| Crystal | Symmetry | Theory | Result |
|---|---|---|---|
| Y4PtCu3 intermetallic | Pmm2 | DFT-PBEsol | volume of the unit cell 168.1 Å³; number of atoms in the cell 8 |
| Li2HgSnSe4 (lithium mercury tin selenide) | I-4 | hybrid DFT (HSE06) | volume of the unit cell (Z = 2) 424.2 Å³ |
| Mo3TlTe3 (molybdenum thallium telluride) | P63/m | DFT-PBEsol | volume of the unit cell 350.8 Å³; number of atoms in the cell 14 |
| Pb3S2Se | I4/mmm | DFT-PBEsol | volume of the unit cell (12 atoms) 318.8 Å³ |